First-principles data

CoTaN<sub>2</sub> (R-3m) by DFT-r2SCAN -> volume 12.4 Å³ per atom
Ra<sub>3</sub>Sc<sub>2</sub>AmO<sub>9</sub> (P-3m1) by DFT-r2SCAN -> volume 15.3 Å³ per atom
CsLiHgS<sub>2</sub> (Cmme), V<sub>Hg</sub> defect by DFT-HSE06 (remark: further charges may be stable) -> transition level above valence band (+1/0) 0.59 eV, transition level below conduction band (+1/0) 2.90 eV, transition level above valence band (0/-2) 1.66 eV, transition level below conduction band (0/-2) 1.83 eV
orthorhombic gadolinium ferrite by r2SCAN+rVV10 (remark: in its own antiferromagnetic order) -> net magnetic moment 0.00 μB per atom [measured: saturation moment per atom 0.0098 μB (orthoferrite, in a saturating field, weak ferromagnetic moment of canted antiferromagnet)]
YPt<sub>2</sub>Al<sub>3</sub> (P6/mmm) by DFT-r2SCAN -> states at the Fermi level per eV per atom of its element (Y 4d) 0.59, states at the Fermi level per eV per atom of its element (Pt 5d) 0.15, states at the Fermi level per eV per atom of its element (Al 3p) 0.22
InVSbO<sub>6</sub> (C2/c) by r2SCAN+U -> Curie temperature 19 K, mean field temperature 27 K, Curie Weiss temperature 27 K, magnon bandwidth 25 meV, spin wave stiffness 48 meV Å², exchange stiffness 0.19 pJ/m
a-AlSiBO<sub>x</sub>N<sub>y</sub> (Al:Si:B = 65:19:16, O:N = 62:38) by r2SCAN+rVV10 (remark: a learned potential made the glass) -> harmonic heat capacity (500 K) 1.03 J/(g K), harmonic heat capacity (600 K) 1.10 J/(g K)
Rb<sub>2</sub>CdCr<sub>2</sub>O<sub>8</sub>·2H<sub>2</sub>O (P-1) by DFT-r2SCAN -> energy above hull 0.0 meV/atom, cohesive energy 4.17 eV/atom, density 3.48 g/cm³